Task: estimate the DFT-PBEsol result for BiInSb<sub>2</sub> [P-4m2, tetragonal].
Answer: cell volume V 156.3 Å³ and number of atoms in the cell 4

Q: What does PBEsol+D3(BJ) give for Sn<sub>4</sub>C<sub>2</sub>TeSe [P-6m2, hexagonal]?
A: The cell volume V is 153.3 Å³, the number of formula units Z is 1 and the volume per atom is 19.16 Å³.

Task: estimate the r2SCAN+rVV10 result for NiMgN [P-6m2, hexagonal].
Answer: cell volume V (Z = 1) 40.44 Å³

Q: What does hybrid DFT (HSE06) give for Sn<sub>2</sub>Li<sub>6</sub>SiF<sub>18</sub> [P3, trigonal]?
A: The cell volume V is 301.4 Å³ and the number of formula units Z is 1.

Q: What does DFT (r2SCAN) give for Sn<sub>3</sub>Pt<sub>10</sub>Co<sub>2</sub>Ca [P4/mmm, tetragonal]?
A: The cell volume V is 256.3 Å³ and the number of atoms in the cell is 16.

Q: What does PET-MAD-S 1.6 (machine-learned potential) give for W3MoS12 [P4mm]?
A: The cell volume V (16 atoms) is 451.2 Å³.

Task: estimate the DFT (r2SCAN) result for Sn<sub>2</sub>C [P-3m1, trigonal].
Answer: cell volume V (72 atoms) 2030 Å³ and volume per atom 28.20 Å³

Task: estimate the PET-OMat-S (machine-learned potential) result for Al2GeTe [I-42d].
Answer: cell volume V 439.7 Å³ and number of atoms in the cell 16